DFT results

| compound | method | remark | result |
|---|---|---|---|
| film of PtSi(100) on InBi(001) | r2SCAN+rVV10 | - | ideal work of separation (W_sep) 1.15 J m⁻²; shortest distance across the interface 2.66 angstrom; work function difference (PtSi minus InBi) 0.607 eV |
| film of AlInP₂(100) [zincblende (110)] on BaTi₂O₅(101̄) | r2SCAN+rVV10 | - | ideal work of separation (W_sep) 1.35 J m⁻²; shortest distance across the interface 1.82 angstrom; interface dipole (ID) 1.01 eV |
| film of YGe(010) on PdCu₃(111) | r2SCAN+rVV10 | - | ideal work of separation (W_sep) 2.83 J m⁻²; shortest distance across the interface 2.41 angstrom; work function difference (YGe minus PdCu₃) -0.52 eV |
| film of TiSe₂(0001) on K(111) | r2SCAN+rVV10 | - | ideal work of separation (W_sep) 1.21 J m⁻²; shortest distance across the interface 3.02 angstrom; work function difference (TiSe₂ minus K) 3.33 eV |
| Bi(0001)/InTaO₄(010) stack | r2SCAN+rVV10 | this method failed a lab check: a work of adhesion's change between two substrates | separation work 0.52 J m⁻²; work of adhesion (capped at twice the metal surface energy) 0.52 J m⁻² |
| P-3m1 La2O3(0001) on Fm-3m SrF2(111) | r2SCAN+rVV10 | - | ideal work of separation (W_sep) 1.40 J m⁻²; shortest distance across the interface 2.43 angstrom; interface dipole (ID) -0.451 eV |
| film of Ti₅Se₄(110) on cubic CdS(110) | r2SCAN+rVV10 | this method failed a lab check: work of separation | ideal work of separation (W_sep) 0.57 J m⁻² |
| film of BeS(110) on Al₂TiO₅(010) | r2SCAN+rVV10 | - | ideal work of separation (W_sep) 0.829 J m⁻²; shortest distance across the interface 1.57 angstrom; interface dipole (ID) 0.835 eV |
| film of Cu(111) on RuO₂(110), fit 3 | r2SCAN+rVV10 | - | ideal work of separation (W_sep) 1.92 J m⁻²; shortest distance across the interface 1.90 angstrom; work function difference (Cu minus RuO₂) -0.495 eV |
| film of TaN(101̄0) [P6̄m2] on YPt₃(100) | r2SCAN+rVV10 | - | ideal work of separation (W_sep) 2.88 J m⁻²; shortest distance across the interface 2.10 angstrom; work function difference (TaN minus YPt₃) 1.45 eV |
| film of TiN(100) on Ag₃PO₄(100) | r2SCAN+rVV10 | this method failed a lab check: work of separation | ideal work of separation (W_sep) 1.93 J m⁻² |
| P63/mmc Cd(10-10) on P21/c Ca3WO6(001) | r2SCAN+rVV10 | this method failed a lab check: work of separation | ideal work of separation (W_sep) 0.85 J m⁻² |
| film of KF(100) on cubic ZrO₂(111) | r2SCAN+rVV10 | - | ideal work of separation (W_sep) 0.441 J m⁻²; shortest distance across the interface 2.09 angstrom; interface dipole (ID) -1.51 eV |
| film of Zr(101̄0) on Ir₂Si(001) | r2SCAN+rVV10 | - | ideal work of separation (W_sep) 5.71 J m⁻²; shortest distance across the interface 2.54 angstrom; work function difference (Zr minus Ir₂Si) -1.22 eV |
| Cu(111)/BeO(101̄0) stack | r2SCAN+rVV10 | this method failed a lab check: a work of adhesion's change between two substrates | separation work 0.680 J m⁻²; work of adhesion (capped at twice the metal surface energy) 0.683 J m⁻²; wetting angle 129 degrees |
| film of Bi₂O₂Te(103) on CdZnTe₂(112) [zincblende (110)] | r2SCAN+rVV10 | - | ideal work of separation (W_sep) 0.55 J m⁻²; shortest distance across the interface 1.96 angstrom |